Simulation summary

* LiBeSb (#186), at 600 kelvin: DFT-r2SCAN phonon frequency below which 50% of the heat is carried for a grain size of 100 nm 83 1/cm, phonon frequency below which 90% of the heat is carried for a grain size of 100 nm 114 1/cm
* AgZnCrF6 (#163), at 300 kelvin: r²SCAN+U phonon frequency below which 50% of the heat is carried for a grain size of 100 nm 53 1/cm, phonon frequency below which 90% of the heat is carried for a grain size of 100 nm 211 1/cm
* MgInCr4Se8 (#216), at 300 kelvin: DFT-r2SCAN phonon frequency below which 50% of the heat is carried for a grain size of 100 nm 53 1/cm, phonon frequency below which 90% of the heat is carried for a grain size of 100 nm 118 1/cm
* ReGaSi (#129), at 300 kelvin: DFT-r2SCAN phonon frequency below which 50% of the heat is carried for a grain size of 100 nm 129 1/cm, phonon frequency below which 90% of the heat is carried for a grain size of 100 nm 203 1/cm
* FeCrIrO6 (#163), at 600 kelvin: r²SCAN+U phonon frequency below which 50% of the heat is carried for a grain size of 100 nm 83 1/cm, phonon frequency below which 90% of the heat is carried for a grain size of 100 nm 225 1/cm
* BaYInO4 (#14), at 600 kelvin: DFT-r2SCAN phonon frequency below which 50% of the heat is carried for a grain size of 100 nm 49 1/cm, phonon frequency below which 90% of the heat is carried for a grain size of 100 nm 201 1/cm
* barium thiosilicate (Ba2SiS4) (#11), at 300 kelvin: r²SCAN+rVV10 phonon frequency below which 50% of the heat is carried for a grain size of 100 nm 41 1/cm, phonon frequency below which 90% of the heat is carried for a grain size of 100 nm 159 1/cm
* MgNiSiO4 (#62), at 300 kelvin: r²SCAN+U phonon frequency below which 50% of the heat is carried for a grain size of 100 nm 116 1/cm, phonon frequency below which 90% of the heat is carried for a grain size of 100 nm 263 1/cm
* NaErO2 (#15), at 300 kelvin: DFT-r2SCAN phonon frequency below which 50% of the heat is carried for a grain size of 100 nm 69 1/cm, phonon frequency below which 90% of the heat is carried for a grain size of 100 nm 248 1/cm
* LaSeF (P-6m2), at 600 K: DFT-r2SCAN phonon frequency below which 50% of the heat is carried for a grain size of 100 nm 82 1/cm, phonon frequency below which 90% of the heat is carried for a grain size of 100 nm 131 1/cm
* monoclinic SiAs (C2/m), at 300 K: r²SCAN+rVV10 phonon frequency below which 50% of the heat is carried for a grain size of 100 nm 83 1/cm, phonon frequency below which 90% of the heat is carried for a grain size of 100 nm 143 1/cm
* Cs2Ni3Se4 (#69), at 300 kelvin: r²SCAN+rVV10 phonon frequency below which 50% of the heat is carried for a grain size of 100 nm 45 1/cm, phonon frequency below which 90% of the heat is carried for a grain size of 100 nm 127 1/cm
* Cr5Ge3 (I4/mcm), at 300 K: DFT-r2SCAN phonon frequency below which 50% of the heat is carried for a grain size of 100 nm 86 1/cm, phonon frequency below which 90% of the heat is carried for a grain size of 100 nm 198 1/cm
* alpha-beryllium chloride (#72), at 300 kelvin: r²SCAN+rVV10 phonon frequency below which 50% of the heat is carried for a grain size of 100 nm 126 1/cm, phonon frequency below which 90% of the heat is carried for a grain size of 100 nm 260 1/cm
* ScP5 (#11), at 600 kelvin: DFT-r2SCAN phonon frequency below which 50% of the heat is carried for a grain size of 100 nm 102 1/cm, phonon frequency below which 90% of the heat is carried for a grain size of 100 nm 201 1/cm
* rock-salt barium sulfide, at 600 kelvin: r²SCAN+rVV10 phonon frequency below which 50% of the heat is carried for a grain size of 100 nm 62 1/cm, phonon frequency below which 90% of the heat is carried for a grain size of 100 nm 111 1/cm
* vanadium dioxide (VO2) (#62), at 300 kelvin: r²SCAN+U phonon frequency below which 50% of the heat is carried for a grain size of 100 nm 106 1/cm, phonon frequency below which 90% of the heat is carried for a grain size of 100 nm 331 1/cm
* Sm2Zn(SO4)2(TeO3)2 (#2), at 300 kelvin: DFT-r2SCAN phonon frequency below which 50% of the heat is carried for a grain size of 100 nm 46 1/cm
* SrLa2Te4 (I-42d), at 300 K: r²SCAN+rVV10 phonon frequency below which 50% of the heat is carried for a grain size of 100 nm 50 1/cm, phonon frequency below which 90% of the heat is carried for a grain size of 100 nm 110 1/cm
* Zr2RuPtSb2 (#122), at 300 kelvin: DFT-r2SCAN phonon frequency below which 50% of the heat is carried for a grain size of 100 nm 79 1/cm, phonon frequency below which 90% of the heat is carried for a grain size of 100 nm 168 1/cm
* BaCa2(CO3)2F2 (#63), at 600 kelvin: DFT-r2SCAN phonon frequency below which 50% of the heat is carried for a grain size of 100 nm 63 1/cm, phonon frequency below which 90% of the heat is carried for a grain size of 100 nm 380 1/cm
* Ga3PSe3 (#31), at 600 kelvin: DFT-r2SCAN phonon frequency below which 50% of the heat is carried for a grain size of 100 nm 58 1/cm, phonon frequency below which 90% of the heat is carried for a grain size of 100 nm 119 1/cm
* La4N2Te2S (#12), at 300 kelvin: r²SCAN+rVV10 phonon frequency below which 50% of the heat is carried for a grain size of 100 nm 66 1/cm, phonon frequency below which 90% of the heat is carried for a grain size of 100 nm 326 1/cm
* Pb8Zn(BO3)6 (R-3), at 300 K: DFT-r2SCAN phonon frequency below which 90% of the heat is carried for a grain size of 100 nm 205 1/cm